Calculated properties

Compound & Symmetry & Functional & Magnetic moment [μB per formula unit] \\
\hline
TlAg2AlS4 & I-4 & r2SCAN+rVV10 & 0.00 \\
CsLiZrF6 & P312 & r2SCAN & 0.00 \\
In2Mn3Cr3 & Amm2, #38 & r2SCAN & 7.53 \\
CsGeBr3 & Pmc2_1, #26 & r2SCAN+rVV10 & 0.00 \\
Mn20TiSi7 & R-3, #148 & r2SCAN & 4.00 \\
double perovskite CrFeLa2O6 & P2_1/c, #14 & r2SCAN+U & 2.0 \\
Sn3Al3Ce2 & Pmmm, #47 & r2SCAN & 0.00 \\
SnMgP2 & Pmc2_1, #26 & r2SCAN & 0.00 \\
Cs3OI & P6_3/mmc, #194 & r2SCAN+rVV10 & 0.00 \\
WBa2O5 & Pnma, #62 & HSE06 & 0.00 \\
BiClF2 & R3m & optB86b-vdW & 0.00 \\
RbMgO6 & R-3, #148 & r2SCAN & 3.00 \\